Simulation summary

* double perovskite Ba2CaReO6 (space group Fm-3m): DFT-r2SCAN plasma frequency 1.60 eV, Fermi velocity v_F (rms) 1.98 ×10⁵ m/s, figure of merit ρ_0λ 41.6 ×10⁻¹⁶ Ω m², transport spin polarization 100 %
* SrIrSn2Ge (space group I4mm): DFT-r2SCAN plasma frequency 3.78 eV, Fermi velocity v_F (rms) 5.91 ×10⁵ m/s, figure of merit ρ_0λ 20.9 ×10⁻¹⁶ Ω m², lowest plasma frequency ω_p 3.39 eV, ω_p,max 4.47 eV, ρλ along the most favorable axis 15.1 ×10⁻¹⁶ Ω m²
* CaLaPdPt (space group F-43m): DFT-r2SCAN plasma frequency 5.04 eV, Fermi velocity v_F (rms) 6.45 ×10⁵ m/s, figure of merit ρ_0λ 12.7 ×10⁻¹⁶ Ω m²
* Ba2CaAuO6 (space group Fm-3m): DFT-r2SCAN plasma frequency 1.28 eV, Fermi velocity v_F (rms) 1.03 ×10⁵ m/s, figure of merit ρ_0λ 32.8 ×10⁻¹⁶ Ω m², transport spin polarization -100 %
* HoNiB4 (space group I4/mmm): DFT-r2SCAN plasma frequency 2.79 eV, Fermi velocity v_F (rms) 3.27 ×10⁵ m/s, figure of merit ρ_0λ 22.7 ×10⁻¹⁶ Ω m², lowest plasma frequency ω_p 2.76 eV, ω_p,max 2.85 eV, ρλ along the most favorable axis 21.6 ×10⁻¹⁶ Ω m²
* La7Zn3N2 (space group Cmmm): DFT-r2SCAN plasma frequency 2.99 eV, Fermi velocity v_F (rms) 3.72 ×10⁵ m/s, figure of merit ρ_0λ 21.4 ×10⁻¹⁶ Ω m², lowest plasma frequency ω_p 2.50 eV, ω_p,max 3.55 eV, ρλ along the most favorable axis 16.1 ×10⁻¹⁶ Ω m²
* Nb7Ni6 mu phase: DFT-r2SCAN plasma frequency 2.81 eV, Fermi velocity v_F (rms) 2.07 ×10⁵ m/s, figure of merit ρ_0λ 14.5 ×10⁻¹⁶ Ω m², lowest plasma frequency ω_p 2.62 eV, ω_p,max 3.16 eV, ρλ along the most favorable axis 12.2 ×10⁻¹⁶ Ω m²
* La4Ir2Te (space group R-3m): r2SCAN+rVV10 plasma frequency 1.47 eV, Fermi velocity v_F (rms) 2.51 ×10⁵ m/s, figure of merit ρ_0λ 62.6 ×10⁻¹⁶ Ω m², lowest plasma frequency ω_p 1.12 eV, ω_p,max 1.62 eV, ρλ along the most favorable axis 52.2 ×10⁻¹⁶ Ω m²
* SrLa5P6 (space group C2/m): r2SCAN+rVV10 plasma frequency 2.43 eV, Fermi velocity v_F (rms) 3.06 ×10⁵ m/s, figure of merit ρ_0λ 28.2 ×10⁻¹⁶ Ω m², lowest plasma frequency ω_p 2.34 eV, ω_p,max 2.57 eV, ρλ along the most favorable axis 24.9 ×10⁻¹⁶ Ω m²
* Y2Rh4Ge3Sb (space group P-4m2): DFT-r2SCAN plasma frequency 3.97 eV, Fermi velocity v_F (rms) 5.19 ×10⁵ m/s, figure of merit ρ_0λ 16.8 ×10⁻¹⁶ Ω m², lowest plasma frequency ω_p 2.73 eV, ω_p,max 4.46 eV, ρλ along the most favorable axis 13.4 ×10⁻¹⁶ Ω m²
* Ca4Pd4Ga3 (space group C2/c): DFT-r2SCAN plasma frequency 2.84 eV, Fermi velocity v_F (rms) 3.76 ×10⁵ m/s, figure of merit ρ_0λ 25.4 ×10⁻¹⁶ Ω m², lowest plasma frequency ω_p 2.42 eV, ω_p,max 3.17 eV, ρλ along the most favorable axis 21.8 ×10⁻¹⁶ Ω m²
* FeCoAl2 (space group P4/mmm): DFT-r2SCAN plasma frequency 2.77 eV, Fermi velocity v_F (rms) 3.61 ×10⁵ m/s, figure of merit ρ_0λ 25.4 ×10⁻¹⁶ Ω m², lowest plasma frequency ω_p 2.65 eV, ω_p,max 3.01 eV, ρλ along the most favorable axis 24.0 ×10⁻¹⁶ Ω m²
* dhcp Co (space group P63/mmc): DFT-r2SCAN plasma frequency 7.11 eV, Fermi velocity v_F (rms) 5.80 ×10⁵ m/s, figure of merit ρ_0λ 7.22 ×10⁻¹⁶ Ω m², lowest plasma frequency ω_p 7.09 eV, ω_p,max 7.11 eV, ρλ along the most favorable axis 7.06 ×10⁻¹⁶ Ω m²
* LaPdPO (space group P4/nmm): DFT-r2SCAN plasma frequency 4.08 eV, Fermi velocity v_F (rms) 5.80 ×10⁵ m/s, figure of merit ρ_0λ 17.2 ×10⁻¹⁶ Ω m², lowest plasma frequency ω_p 0.46 eV, ω_p,max 4.98 eV, ρλ along the most favorable axis 11.5 ×10⁻¹⁶ Ω m²
* La2ZnSn2 (space group C2/m): DFT-r2SCAN plasma frequency 1.54 eV, Fermi velocity v_F (rms) 3.78 ×10⁵ m/s, figure of merit ρ_0λ 82.3 ×10⁻¹⁶ Ω m², lowest plasma frequency ω_p 1.34 eV, ω_p,max 1.67 eV, ρλ along the most favorable axis 71.6 ×10⁻¹⁶ Ω m²
* ScZr2Ni9 (space group P4/mmm): DFT-r2SCAN plasma frequency 3.28 eV, Fermi velocity v_F (rms) 3.51 ×10⁵ m/s, figure of merit ρ_0λ 24.5 ×10⁻¹⁶ Ω m², lowest plasma frequency ω_p 3.04 eV, ω_p,max 3.39 eV, ρλ along the most favorable axis 23.8 ×10⁻¹⁶ Ω m²
* Mg6Pd2Zn (space group P-3m1): DFT-r2SCAN plasma frequency 6.30 eV, Fermi velocity v_F (rms) 10.0 ×10⁵ m/s, figure of merit ρ_0λ 12.9 ×10⁻¹⁶ Ω m², lowest plasma frequency ω_p 5.24 eV, ω_p,max 6.76 eV, ρλ along the most favorable axis 11.4 ×10⁻¹⁶ Ω m²
* LaSc3Ni8 (space group P3m1): DFT-r2SCAN plasma frequency 2.35 eV, Fermi velocity v_F (rms) 2.07 ×10⁵ m/s, figure of merit ρ_0λ 20.4 ×10⁻¹⁶ Ω m², lowest plasma frequency ω_p 1.99 eV, ω_p,max 2.94 eV, ρλ along the most favorable axis 13.7 ×10⁻¹⁶ Ω m²
* SrGaGe (space group P-6m2): DFT-r2SCAN plasma frequency 4.51 eV, Fermi velocity v_F (rms) 7.53 ×10⁵ m/s, figure of merit ρ_0λ 18.7 ×10⁻¹⁶ Ω m², lowest plasma frequency ω_p 3.15 eV, ω_p,max 5.06 eV, ρλ along the most favorable axis 15.2 ×10⁻¹⁶ Ω m²
* Y5RhTe4 (space group I4/mmm): r2SCAN+rVV10 plasma frequency 3.18 eV, Fermi velocity v_F (rms) 4.88 ×10⁵ m/s, figure of merit ρ_0λ 25.5 ×10⁻¹⁶ Ω m², lowest plasma frequency ω_p 0.91 eV, ω_p,max 3.84 eV, ρλ along the most favorable axis 17.6 ×10⁻¹⁶ Ω m²
* Mg2RhAg2 (space group Cmmm): DFT-r2SCAN plasma frequency 5.88 eV, Fermi velocity v_F (rms) 9.42 ×10⁵ m/s, figure of merit ρ_0λ 14.0 ×10⁻¹⁶ Ω m², lowest plasma frequency ω_p 5.63 eV, ω_p,max 6.23 eV, ρλ along the most favorable axis 13.8 ×10⁻¹⁶ Ω m²
* Mo5Mn5Si6 (space group Amm2): DFT-r2SCAN plasma frequency 1.88 eV, Fermi velocity v_F (rms) 1.84 ×10⁵ m/s, figure of merit ρ_0λ 28.1 ×10⁻¹⁶ Ω m², lowest plasma frequency ω_p 1.75 eV, ω_p,max 2.10 eV, ρλ along the most favorable axis 22.7 ×10⁻¹⁶ Ω m²
* Ta2VRu (space group Fm-3m): DFT-r2SCAN plasma frequency 4.88 eV, Fermi velocity v_F (rms) 5.51 ×10⁵ m/s, figure of merit ρ_0λ 12.0 ×10⁻¹⁶ Ω m², transport spin polarization -65 %
* Sc2ZrRh3 (space group Cmmm): DFT-r2SCAN plasma frequency 5.04 eV, Fermi velocity v_F (rms) 4.91 ×10⁵ m/s, figure of merit ρ_0λ 10.4 ×10⁻¹⁶ Ω m², lowest plasma frequency ω_p 4.47 eV, ω_p,max 5.55 eV, ρλ along the most favorable axis 8.93 ×10⁻¹⁶ Ω m²
* IrPt3Zn4 (space group P4/mmm): DFT-r2SCAN plasma frequency 6.69 eV, Fermi velocity v_F (rms) 9.12 ×10⁵ m/s, figure of merit ρ_0λ 10.5 ×10⁻¹⁶ Ω m², lowest plasma frequency ω_p 6.67 eV, ω_p,max 6.74 eV, ρλ along the most favorable axis 10.4 ×10⁻¹⁶ Ω m²
* Y2IrGa3 (space group Cm): DFT-r2SCAN plasma frequency 3.84 eV, Fermi velocity v_F (rms) 4.40 ×10⁵ m/s, figure of merit ρ_0λ 16.0 ×10⁻¹⁶ Ω m², lowest plasma frequency ω_p 3.24 eV, ω_p,max 4.74 eV, ρλ along the most favorable axis 11.4 ×10⁻¹⁶ Ω m²
* Ba6PtAu2S (space group R3): DFT-r2SCAN plasma frequency 1.17 eV, Fermi velocity v_F (rms) 2.18 ×10⁵ m/s, figure of merit ρ_0λ 83.1 ×10⁻¹⁶ Ω m², lowest plasma frequency ω_p 1.10 eV, ω_p,max 1.31 eV, ρλ along the most favorable axis 69.3 ×10⁻¹⁶ Ω m²
* CrRuZn (space group I4mm): DFT-r2SCAN plasma frequency 2.41 eV, Fermi velocity v_F (rms) 3.02 ×10⁵ m/s, figure of merit ρ_0λ 28.2 ×10⁻¹⁶ Ω m², lowest plasma frequency ω_p 0.76 eV, ω_p,max 2.90 eV, ρλ along the most favorable axis 19.8 ×10⁻¹⁶ Ω m²
* Y8CTe3S3 (space group R-3m): r2SCAN+rVV10 plasma frequency 2.52 eV, Fermi velocity v_F (rms) 3.59 ×10⁵ m/s, figure of merit ρ_0λ 29.9 ×10⁻¹⁶ Ω m², lowest plasma frequency ω_p 1.31 eV, ω_p,max 2.95 eV, ρλ along the most favorable axis 22.2 ×10⁻¹⁶ Ω m²
* LaYRh4Ge4 (space group P4/mmm): DFT-r2SCAN plasma frequency 3.86 eV, Fermi velocity v_F (rms) 4.66 ×10⁵ m/s, figure of merit ρ_0λ 17.9 ×10⁻¹⁶ Ω m², lowest plasma frequency ω_p 3.31 eV, ω_p,max 4.78 eV, ρλ along the most favorable axis 14.2 ×10⁻¹⁶ Ω m²
* LaPt2SbAs (space group P4/nmm): DFT-r2SCAN plasma frequency 3.78 eV, Fermi velocity v_F (rms) 6.55 ×10⁵ m/s, figure of merit ρ_0λ 23.4 ×10⁻¹⁶ Ω m², lowest plasma frequency ω_p 2.29 eV, ω_p,max 4.34 eV, ρλ along the most favorable axis 18.1 ×10⁻¹⁶ Ω m²
* Ni3Zn2Al (space group P4/mmm): DFT-r2SCAN plasma frequency 5.73 eV, Fermi velocity v_F (rms) 5.71 ×10⁵ m/s, figure of merit ρ_0λ 9.86 ×10⁻¹⁶ Ω m², lowest plasma frequency ω_p 4.85 eV, ω_p,max 7.16 eV, ρλ along the most favorable axis 7.93 ×10⁻¹⁶ Ω m²